{"compound": "nickel(III) oxide hydroxide", "space_group": "Cm", "system": "double counting: following, kelvin: 600", "method": "PBEsol+DMFT at 600 K, paramagnetic", "paramagnetic DFT+DMFT gap [eV]": 0.0, "maximum persistent local magnetic moment along one axis in the paramagnetic state (DMFT) [μB]": 1.0, "largest DMFT instantaneous on-site magnetic moment (z component) [μB]": 1.36, "observed": "NiO(OH) (phase not stated): optical gap 1.75 eV (approximate, n-type, charged electrode material, optical absorption)"}
{"compound": "Mg₃Fe₉Cr₄O₂₄", "space_group": "R3", "method": "r2SCAN", "ΔEf [eV atom⁻¹]": -2.00}
{"compound": "silicon tetrahydride", "space_group": "P2₁/c", "method": "r²SCAN+rVV10", "net spin moment [Bohr magnetons per atom]": 0.00}
{"compound": "BiSbSTe2", "space_group": "R3m", "system": "sheet, 1 layer", "method": "LDA", "cleavage energy [J/m²]": 0.39}